Calculations on MnV2TeO7 in P-1, #2 with r2SCAN+U yield a bulk over shear modulus of 1.92, a longitudinal sound speed of 5.01 km/s, a transverse sound speed of 2.78 km/s, a mean sound speed of 3.10 km/s, a Debye temperature of 391 K and a minimum lattice thermal conductivity of 1.1 W/(m K).
Calculations on Sr2Pt4Ge3Si in P-4m2, #115 with r2SCAN meta-GGA (remark: metallic, and in good metals electrons carry most of the heat) yield a bulk over shear modulus of 3.56, a longitudinal sound speed of 3.86 km/s, a transverse sound speed of 1.75 km/s, a mean sound speed of 1.97 km/s, a Debye temperature of 218 K and a minimum lattice thermal conductivity of 0.57 W/(m K).
Calculations on RbSb2 in C2/m, #12 with r2SCAN+rVV10 yield a bulk over shear modulus of 1.98, a longitudinal sound speed of 2.61 km/s, a transverse sound speed of 1.43 km/s, a mean sound speed of 1.60 km/s, a Debye temperature of 139 K and a minimum lattice thermal conductivity of 0.26 W/(m K).
With r2SCAN meta-GGA, we obtain for Nd2AuP3 in Pnma, #62 (remark: metallic, and in good metals electrons carry most of the heat) a bulk over shear modulus of 1.93, a longitudinal sound speed of 4.29 km/s, a transverse sound speed of 2.38 km/s, a mean sound speed of 2.65 km/s, a Debye temperature of 281 K and a minimum lattice thermal conductivity of 0.64 W/(m K).
With r2SCAN+rVV10, we obtain for NaI·2H2O in P-1 a bulk over shear modulus of 2.83, a longitudinal sound speed of 3.10 km/s, a transverse sound speed of 1.52 km/s, a mean sound speed of 1.71 km/s, a Debye temperature of 207 K and a minimum lattice thermal conductivity of 0.57 W/(m K).
Calculations on Y2BiO2 in I4/mmm, #139 with r2SCAN meta-GGA (remark: metallic, and in good metals electrons carry most of the heat) yield a bulk over shear modulus of 2.11, a longitudinal sound speed of 4.24 km/s, a transverse sound speed of 2.28 km/s, a mean sound speed of 2.55 km/s, a Debye temperature of 279 K and a minimum lattice thermal conductivity of 0.66 W/(m K). Measurements on it find a Debye temperature of 256 K (polycrystal, calorimetric, nominal x = 1.6 sample, low-temperature fit, specific heat).
With r2SCAN+rVV10, we obtain for orthorhombic SiSe2 a bulk over shear modulus of 2.24, a longitudinal sound speed of 2.55 km/s, a transverse sound speed of 1.35 km/s, a mean sound speed of 1.51 km/s, a Debye temperature of 148 K and a minimum lattice thermal conductivity of 0.32 W/(m K).
Calculations on Ba4PtCu3 in Pmm2, #25 with r2SCAN meta-GGA (remark: metallic, and in good metals electrons carry most of the heat) yield a bulk over shear modulus of 1.87, a longitudinal sound speed of 2.35 km/s, a transverse sound speed of 1.31 km/s, a mean sound speed of 1.46 km/s, a Debye temperature of 137 K and a minimum lattice thermal conductivity of 0.28 W/(m K).
With r2SCAN+rVV10, we obtain for C10H12O14Y2 in P-1, #2 a bulk over shear modulus of 1.86, a longitudinal sound speed of 4.21 km/s, a transverse sound speed of 2.36 km/s, a mean sound speed of 2.62 km/s, a Debye temperature of 368 K and a minimum lattice thermal conductivity of 1.1 W/(m K).
Calculations on Ti2CoRhBi2 in Pm, #6 with r2SCAN meta-GGA yield a bulk over shear modulus of 2.61, a longitudinal sound speed of 4.57 km/s, a transverse sound speed of 2.30 km/s, a mean sound speed of 2.58 km/s, a Debye temperature of 288 K and a minimum lattice thermal conductivity of 0.72 W/(m K).
With r2SCAN meta-GGA, we obtain for CaAu in Pnma, #62 (remark: metallic, and in good metals electrons carry most of the heat) a bulk over shear modulus of 2.46, a longitudinal sound speed of 3.26 km/s, a transverse sound speed of 1.67 km/s, a mean sound speed of 1.87 km/s, a Debye temperature of 190 K and a minimum lattice thermal conductivity of 0.43 W/(m K).
Calculations on Rb2Mn2C12O12·2H2O in P2_1/c, #14 with r2SCAN+rVV10 yield a bulk over shear modulus of 2.22, a longitudinal sound speed of 4.91 km/s, a transverse sound speed of 2.61 km/s, a mean sound speed of 2.91 km/s, a Debye temperature of 389 K and a minimum lattice thermal conductivity of 1.1 W/(m K).